DFT results

Crystal  Space group  Functional  Result
Li5CuTe3  C2/c  DFT (r2SCAN)  calculated minimum direct band gap 2.02 eV; calculated Eg (with SOC) 1.87 eV
Mg3BN3  P63/mmc  DFT (r2SCAN)  calculated minimum direct band gap 1.83 eV
MnLi3Na3Br8  R-3m, no. 166  hybrid DFT (HSE06)  calculated minimum direct band gap 4.98 eV
CdAgSrF6  C2, no. 5  hybrid DFT (HSE06)  calculated minimum direct band gap 2.90 eV